CaMgSi2Zn2 in P-6m2 by r2SCAN → cell volume V (Z = 1) 111.5 Å³
GaLiPd2 in P4/mmm by r2SCAN → unit cell volume 54.52 Å³, number of atoms in the cell 4
CaCd4Sb4Sr in C2/m by PET-MAD-S 1.6 (machine-learned potential) → volume of the unit cell 596.0 Å³, number of formula units Z 2
La2MnMoO6 in P21/c by r2SCAN → cell volume V (20 atoms) 261.6 Å³
C4I4S3 in P-1 by rVV10 → cell volume 578.0 Å³, number of formula units Z 2
Ba3CuAg2O6 in C2/m by r2SCAN → unit cell volume (Z = 2) 388.9 Å³
Ba2Fe3O5 in Immm by PBEsol → cell volume V 269.3 Å³, number of atoms in the cell 20, volume per atom 13.46 Å³
ClCs4P in P-6m2 by PBE → unit cell volume (Z = 1) 272.2 Å³
InSbSe2Te in R3m by MACE-MPA-0+D3(BJ) (machine-learned potential) → unit cell volume (hexagonal axes) 412.6 Å³, number of atoms in the cell 15
BaFNaS in P4/nmm by PBEsol → cell volume 175.4 Å³, number of atoms in the cell 8
C3Hf3Lu2N3Zr in Pmma by r2SCAN → conventional cell volume (Z = 2) 303.8 Å³
PPtY in P-6m2 by r2SCAN → cell volume V (Z = 1) 57.09 Å³
ordered Si0.75Ge2.25N4 in P1 by LDA → unit cell volume (28 atoms) 326.7 Å³, volume per atom 11.67 Å³
Au4MoTe4 in P-3 by r2SCAN+rVV10 → volume of the unit cell 1519 Å³, number of formula units Z 6
RbBeAs in C2/m by r2SCAN+rVV10 → cell volume V 311.9 Å³, number of atoms in the cell 12
strontium scandate in Cmcm by r2SCAN → volume of the unit cell 352.1 Å³, number of formula units Z 4